r2SCAN predicts that Au1 Hf1 Ni1 (space group Cmcm, No. 63) has an energy above hull (E_hull) of 70 meV per atom, a cohesive energy (E_coh) of 5.31 eV/atom, a DOS at the Fermi level of 0.32 per eV per atom, a γ_bare of 2.28 mJ/(mol K²), a density ρ of 14.76 g cm⁻³ and a ΔEf with SOC of -0.526 eV/atom.